First-principles data

crystal & space group & case & experiment & functional & mean electron effective mass [m_e] \\
\hline
InSbSe & Pm, #6 & - & - & rev-vdW-DF2 & 0.49 \\
Cu$_2$O$_3$Sr & Cmmm, #65 & - & - & r2SCAN & 2.40 \\
O$_4$Sn$_3$Zn & Amm2, #38 & - & - & MS0 & 0.36 \\
AgAlMgSe$_3$ & Cm, #8 & -2% [010] uniaxial strain & - & HSE06 & 0.18 \\
SrHgF4 & P4/mmm & - & - & r2SCAN & 0.54 \\
GeIn$_2$MgN$_4$ & I$\bar{4}$2m, #121 & - & - & r2SCAN & 0.14 \\
BeH$_6$KRh & P312, #149 & - & - & r2SCAN & 0.81 \\
NaCa2GaCl6 & R3 & - & - & r²SCAN+rVV10 & 1.10 \\
Rb5SiAs3 & Pnma & - & - & r²SCAN+rVV10 & 1.00 \\
Al$_4$As$_2$PSb & R3m, #160 & - & - & LDA & 0.33 \\
F$_6$Hg$_3$Se$_2$Ta & C2/m, #12 & - & - & r²SCAN+rVV10 & 1.50 \\
BaSr4O5 & C2/m & - & - & r2SCAN & 0.53 \\
Fe2Si3 & P-4c2 & - & - & r2SCAN & 2.20 \\
AsBrTe & P3m1, #156 & - & - & SCAN+rVV10 & 0.23 \\
KLiMgO$_2$ & C2/m, #12 & - & - & PBEsol & 0.43 \\
CoNaO$_8$S$_2$ & C2/m, #12 & - & - & r²SCAN+U & 5.10 \\
scandium aluminum bismuth oxide (ScAlBi2O6) & Cm & - & - & MN15-L & 0.71 \\
C$_2$HgN$_2$ & I$\bar{4}$2d, #122 & 2 GPa & - & r²SCAN+D3(BJ) & 1.45 \\
Cd$_2$O$_{14}$P$_4$Si & C2/c, #15 & - & - & r2SCAN & 0.57 \\
MgPb$_4$S$_2$Se$_3$ & R3m, #160 & - & - & PBEsol & 0.56 \\
CoPTe & P2$_1$3, #198 & - & - & MGGAC & 1.90 \\
cinnabar (HgS) & P3$_2$21, #154 & 1 GPa & HgS (zinc blende, F-43m) at ambient pressure: electron mass 0.05 m_e & PBEsol+D3(BJ) & 0.72 \\
Ag$_3$Bi$_4$Y$_3$ & I$\bar{4}$3d, #220 & - & - & r²SCAN+rVV10 & 0.35 \\
CsCrSO6 & P312 & - & - & r2SCAN & 2.07 \\